DFT results

Measurements on LaFeO3 (Pnma) find a density of 6.705 g/cm³ (orthorhombic perovskite, Pbnm, powder, XRD Rietveld refinement). With HSE06, we obtain for orthorhombic lanthanum orthoferrite in Pnma, no. 62 a calculated lowest direct bandgap of 3.64 eV, a mass per unit volume of 6.65 g/cm^3 and a formation energy ΔE_cp relative to the most competing phases of -57 meV/atom. Calculations on CrRhNi6 in P4/mmm, no. 123 with PET-OMat-S (machine-learned potential) yield a Hill shear modulus of 86.28 GPa, a Hill-averaged Young's modulus of 225.4 GPa, a highest Γ-point phonon frequency of the simulation cell of 274.9 1/cm, an isotropic Poisson ratio (VRH) of 0.306, a v_L (polycrystal) of 5.770 km s⁻¹ and an aggregate shear-wave velocity V_S of 3.050 km s⁻¹.